| compound | space group | functional | share of polar phonons in the pure crystal's scattering of holes at 900 K [%] | ratio of the best axis's peak power factor with holes at 900 K by AMSET to the worst axis's at that doping | peak power factor with holes at 900 K by AMSET along the best axis [μW/(cm K²)] | conductivity with 10¹⁹ holes per cm³ at 900 K by AMSET [S/cm] | mobility with 10¹⁹ holes per cm³ at 900 K by AMSET [cm²/(V s)] |
|---|---|---|---|---|---|---|---|
| Al2TeSe2 | I41md | AMSET without the carriers' screening of phonons (r2SCAN's bands fitted to HSE06's, with spin-orbit coupling) | 93 | 1.3 | 2.8 | 1 | 1 |